DFT results

GeRuTeO7 (space group No. 14) / r2SCAN+rVV10 / net moment: 0.00 μB/formula unit
AgPt5P (space group No. 123) / r2SCAN / net moment: 0.00 μB/formula unit
Mn2LiO3 (space group No. 15) / PBE (remark: not the ground state) / total magnetic moment per formula unit: 8.00 μB
LaB2 (space group No. 191) / r2SCAN / magnetic moment: 0.00 μB/formula unit
AlNbO3 (space group P-6m2) / r2SCAN / total spin moment: 0.00 μB/formula unit
ZnPt4Mg3 (space group No. 123) / r2SCAN / magnetic moment: 0.00 μB per formula unit
Mn2C (space group No. 58) / LDA / total magnetic moment: 2.34 μB/formula unit
GdHBr2 (space group P63/mmc) / LDA+U (remark: other calculations of this phase find no net moment) / magnetic moment: 7.00 μB/formula unit
ZnRh5Mg2B2 (space group No. 127) / r2SCAN / magnetic moment: 0.00 μB per formula unit
Ru2CeAs2 (space group No. 139) / LDA / net moment: 0.24 μB/formula unit
Cd2MnSe3 (space group P63mc) / HSE06 (remark: not the ground state) / magnetic moment: 5.00 μB/formula unit
AlNi3RbO8 (space group No. 166) / r2SCAN+rVV10 / magnetic moment: 0.00 μB/formula unit
Mn4ScC3 (space group No. 123) / r2SCAN / net magnetic moment: 7.65 μB per formula unit
MoSi2O7 (space group P2/c) / r2SCAN+U+rVV10 / magnetic moment per formula unit: 0.00 μB
Sr2Ge (space group Fm-3m) / r2SCAN / net moment per formula unit: 0.00 μB
V2BiCsO7 (space group No. 26) / PBE+U / net moment per formula unit: 0.00 μB
NbCs3F7 (space group No. 8) / r2SCAN / magnetic moment per formula unit: 1.00 μB
LaNi2BiAs (space group P4/nmm) / r2SCAN / total spin moment: 0.00 μB/formula unit
Mg4Te3Se (space group No. 121) / r2SCAN+rVV10 / net magnetic moment: 0.00 μB/formula unit
NiPr3Si3 (space group No. 44) / r2SCAN (remark: 4f moments left out; the magnetic order is undecided) / net magnetic moment per formula unit: 0.70 μB
Fe2Co3Ge (space group P-3m1) / LDA / total magnetic moment per formula unit: 9.36 μB
NpUBa2O6 (space group No. 2) / r2SCAN+U / net moment: 5.0 μB/formula unit
ZnNiY (space group No. 189) / r2SCAN / net moment: 0.00 μB per formula unit
TiMnY2O6 (space group No. 14) / r2SCAN+U / total spin moment: 0.00 μB/formula unit
Zn8Ge8Te8SO47 (space group No. 1) / r2SCANh / magnetic moment: 0.00 μB per formula unit
dinickel nitride (space group No. 123) / r2SCAN / total spin moment: 0.00 μB per formula unit
Si2CO6 (space group R-3) / r2SCAN+rVV10 / total magnetic moment: 0.00 μB per formula unit
GeSb3AsTe4 (space group Cm) / r2SCAN+D4 / total spin moment: 0.00 μB per formula unit
VCrN2 (space group No. 194) / r2SCAN / total magnetic moment per formula unit: 0.00 μB
WBaF8 (space group No. 63) / r2SCAN / magnetic moment: 0.00 μB per formula unit
brannerite-type CuV2O6 (space group C2/m) / r2SCAN / net magnetic moment: 0.00 μB per formula unit
Ru2Ta3 (space group No. 129) / r2SCAN (remark: the magnetic order is undecided) / magnetic moment: 0.38 μB/formula unit